At the LDA level, ordered PtTe0.25S0.75 in I-42m (remark: doubtful: the gap is so narrow that the bands may be inverted) shows a hole mass (harmonic mean over directions) of 0.493 m_e.

According to r²SCAN, cubic perovskite TlMnCl3 in Pm-3m has a density of 4.85 g/cm³, an energy above competing phases of 8 meV/atom and a cohesive energy of 3.31 eV/atom. When TlMnCl3 (phase not stated) is measured, the density is 4.856 g/cm³ (298 K, from lattice constants).

According to r²SCAN, elpasolite Cs2NaBiBr6 has a density of 4.31 g/cm³, an energy above competing phases of -3 meV/atom and a cohesive energy of 2.84 eV/atom.

At the r²SCAN level, YNiC in P42/mmc shows a magnetic moment of 0.00 μB/atom.

At the GW (G0W0 from r²SCAN) level, HgIn2S4 thiospinel (start: r²SCAN) shows a theoretical band gap of 1.53 eV. Experiment gives HgIn2S4 (Fd-3m) a band gap of 2.0 eV (spinel).

At the r²SCAN+rVV10, averaged at 300 K level, RbAuI2Br2 in P21/c shows a mean hole mass of 0.99 mₑ.

According to r²SCAN, spinel MgRh2O4 in Fd-3m has a density of 6.26 g/cm³ and a cohesive energy of 4.92 eV/atom.

According to r²SCAN, TlPb6S7 in P-1 has a formation energy of -0.61 eV/atom.

At the HSE level, ordered SiSb0.5As0.5 in R3m shows a theoretical least direct gap of 1.35 eV.

At the r²SCAN+rVV10 level, TlBa2TaO6 in I4/m shows a volume of 14.8 Å³/atom.

At the r²SCAN+U level, MnFeRe2O8 in P-1 shows a largest atomic moment of 4.10 μB, a magnetisation of 0.60 T and a lead of parallel spins over the best other order of 16 meV per magnetic atom.

At the MS2 level, ScGaAl2N4 in P4mm shows a theoretical smallest direct gap of 1.138 eV.